PBEsol predicts that ScAuAg<sub>2</sub> [I4/mmm] has an electronic density of states near the Fermi level (within about 0.2 eV) of 0.394 states/eV per atom, an average Fermi velocity of 5.422 10⁵ m/s, a Hill-averaged shear modulus G<sub>H</sub> of 45.47 GPa, a VRH Young's modulus of 121.4 GPa, an elastic constant C<sub>11</sub> of 161.8 GPa and an elastic constant C<sub>12</sub> of 109.4 GPa.
r²SCAN gives the (2-21) facet of Mg<sub>4</sub>Zr<sub>13</sub>O<sub>30</sub> [P-1] a surface energy per unit area of 1.1 J m⁻².
SevenNet-l3i5 (machine-learned potential) predicts that LuKF₄ [#123] has a cell volume per atom of 15 Å3/atom.
r²SCAN gives TaWAl<sub>2</sub> [Pm] a calculated E<sub>g</sub>^SOC of 0.00 eV.
PBEsol predicts that Pt<sub>2</sub>NiAgCo<sub>8</sub> [P2/m] (under uniaxial strain of -2% in the [010] direction) has a total magnetic moment per atom of 1.3 μB per atom.
r²SCAN+rVV10 gives Cs<sub>2</sub>ReI<sub>5</sub>Br [I4mm] a ΔE<sub>hull</sub> of 6 meV/atom, an E<sub>coh</sub> per atom of 2.99 eV per atom, a mass density of 5.37 g cm⁻³ and a ΔE<sub>f</sub> with SOC of -0.936 eV per atom.
r²SCAN predicts that Ca<sub>3</sub>PtIn<sub>3</sub>Ge<sub>2</sub> [P-62m] (remark: metallic, and in good metals electrons carry most of the heat) has a Pugh's ratio B/G of 1.49, a v<sub>l</sub> of 4.41 km s⁻¹, a transverse speed of sound of 2.63 km s⁻¹, a Debye velocity of 2.91 km s⁻¹, a T<sub>D</sub> of 305 K and a theoretical minimum κ<sub>L</sub> of 0.67 W/m-K.
r²SCAN+SOC gives LaBiAl<sub>2</sub>O<sub>6</sub> [Imm2] an E<sub>g</sub> (r2SCAN+SOC) of 3.43 eV.
r²SCANh predicts that Na2MgMn2P2H2 [I4/mmm] has a band gap calculated with the r2SCANh hybrid functional of 1.34 eV and a difference between the direct and fundamental band gaps (r2SCANh) of 0.74 eV.
r²SCAN+rVV10 gives Ag<sub>3</sub>CuBr<sub>6</sub> [P2<sub>1</sub>/c] a calculated electronic band gap of 0.0 eV.
r²SCAN gives BaY2F8 [P4/mmm] a one-dimensional rms displacement of Ba atoms at 298 K of 0.096 angstrom, a one-dimensional rms displacement of Y atoms at 298 K of 0.080 angstrom and a one-dimensional rms displacement of F atoms at 298 K of 0.106 angstrom.
r²SCAN gives Pd<sub>2</sub>Pt<sub>4</sub>Bi [C2/m] a Pd 4d PDOS at E<sub>F</sub> (states/eV/Pd atom) of 0.52, a Pt 5d PDOS at E<sub>F</sub> (states/eV/Pt atom) of 0.90, a Bi 6s PDOS at E<sub>F</sub> (states/eV/Bi atom) of 0.20 and a Bi 6p PDOS at E<sub>F</sub> (states/eV/Bi atom) of 0.35.